Simulation summary

rhombohedral cobalt titanium fluoride (CoTiF₆) in R3̄, no. 148
functional: r2SCAN+U shifted to the HSE06 gap
energy at which direct absorption first reaches 1 per micrometre: 3.96 eV
calculated absorption onset relative to the band gap: 0.02 eV
energy at which direct absorption first reaches 10 per micrometre: 4.02 eV
α at 589 nm (direct transitions only): 0.00 per μm
maximum theoretical PV efficiency for a 0.5-micrometer-thick absorber (direct absorption only): 0.0 %

Ba6ZnMn2Cl6F12 in P-3
functional: r2SCAN+U
principal EFG component Vzz at the Cl site: 7.30 ×10²¹ V/m²
electric field gradient asymmetry η at the chlorine nucleus: 0.27
magnitude of the Cl quadrupole coupling constant: 14.4 MHz
position of the highest-frequency peak in the chlorine NQR spectrum: 7.30 MHz

monoclinic indium chromium fluoride (InCr₂F₆) in C2, no. 5
functional: r2SCAN+U
F 2p electron count per atom (filled states): 5.6
normalized first moment of the occupied F 2p projected density of states about the VBM: -6.04 eV

TiCo2Ga on β-Ga2O3(001)
functional: r2SCAN with HSE06 band edges
remark: this method failed its lab check
n-type Schottky barrier: 0.77 eV
p-type Schottky barrier: 3.42 eV

tetragonal Pt-Ag-Pd-Pb compound Pt₄AgPdPb₂ in I4/mmm, no. 139
functional: PET-OMAD-S (machine-learned potential)
min. optical phonon freq. at Γ (imag. as negative): 42.15 1/cm

triclinic Na₅Cu₃(PO₄)₄ in P1̄, no. 2
functional: r2SCAN
atomic volume: 11.8 Å^3/atom

K2NbF4 in I4/mmm
functional: r2SCAN
min. optical phonon freq. at Γ (imag. as negative): -94.24 1/cm

MoNi5Al4 in P4/mmm, +1.5% biaxial strain in the (001) plane
functional: r2SCAN
DOS within ~0.2 eV of EF: 0.623 states/eV per atom
strain energy: 2.627 meV per atom
average in-plane normal stress (+ tensile, − compressive): 2.589 GPa